First-principles data

- La3Ag4Ga2 [No. 12]: r²SCAN energy above the convex hull 42 meV atom⁻¹, atomization energy per atom 3.65 eV atom⁻¹, electronic density of states at the Fermi level N(EF) 0.83 per eV per atom, γ_band 17.64 mJ/(mol K²), crystallographic density Dx 7.49 g cm⁻³
- WSe2 [No. 186]: r²SCAN+rVV10 phonon entropy at 50 K 8.1 J/(mol K), phonon entropy at 100 K 27.6 J/(mol K), phonon entropy at 200 K 64.8 J/(mol K), phonon entropy at 298 K 91.5 J/(mol K), phonon entropy at 600 K 141.6 J/(mol K), phonon entropy at 1000 K 179.4 J/(mol K); vs experiment: WSe2 (P63/mmc): standard entropy 89.9 J/(mol K) (powder, 298.15 K, heat capacity extrapolated from 60 K to 0 K, uncertain, heat capacity integration)
- Ag3SeO3F3 [No. 146]: r²SCAN phonon entropy at 50 K 62 J/(mol K), phonon entropy at 100 K 134 J/(mol K), phonon entropy at 200 K 247 J/(mol K), phonon entropy at 298 K 328 J/(mol K), phonon entropy at 600 K 488 J/(mol K), phonon entropy at 1000 K 612 J/(mol K)
- HfNb3C4 [No. 221]: PBEsol, harmonic PBEsol first phonon gap edge ratio (upper/lower, 1 if gapless) 2.11, harmonic ZPVE at the GGA-PBEsol level 71.0 meV atom⁻¹, vibrational contribution to the entropy at T = 298 K from DFT-PBEsol 144.0 J/(mol K)
- V3Te4Se2 [P3m1]: PBEsol+DMFT γel 64.782 mJ/(mol K²)
- WMo2CrN4(11-20) slab [No. 187], 4.2 Å thick layer: PBEsol+DMFT γel 15.464 mJ/(mol K²)
- SrBiO3 [P21/c]: r²SCAN phonon entropy at 50 K 14.5 J/(mol K), phonon entropy at 100 K 44.5 J/(mol K), phonon entropy at 200 K 98.0 J/(mol K), phonon entropy at 298 K 139.0 J/(mol K), phonon entropy at 600 K 219.5 J/(mol K), phonon entropy at 1000 K 281.5 J/(mol K)
- Lu3Ru2Al [P4/mmm]: PBEsol+DMFT γel 7.572 mJ/(mol K²)
- EuBrCl2 [No. 6]: r²SCAN+rVV10 energy above the convex hull 80 meV atom⁻¹, atomization energy per atom 3.81 eV atom⁻¹, electronic density of states at the Fermi level N(EF) 0.58 per eV per atom, γ_band 5.52 mJ/(mol K²), crystallographic density Dx 4.79 g cm⁻³
- Ca3Mg8Zn3 [Immm]: r²SCAN energy above the convex hull 103 meV atom⁻¹, atomization energy per atom 1.79 eV atom⁻¹, electronic density of states at the Fermi level N(EF) 0.54 per eV per atom, γ_band 17.9 mJ/(mol K²), crystallographic density Dx 2.50 g cm⁻³
- La6CuSb2 [P-62m]: r²SCAN+rVV10 energy above the convex hull 37 meV atom⁻¹, atomization energy per atom 4.63 eV atom⁻¹, electronic density of states at the Fermi level N(EF) 0.79 per eV per atom, γ_band 16.65 mJ/(mol K²), crystallographic density Dx 6.68 g cm⁻³, formation energy per atom including spin-orbit coupling -0.728 eV atom⁻¹
- TlCuTiS3 [No. 36]: r²SCAN+rVV10, harmonic, at constant volume harmonic phonon specific heat Cph at 298 K using the r2SCAN functional 137.4 J/(mol K)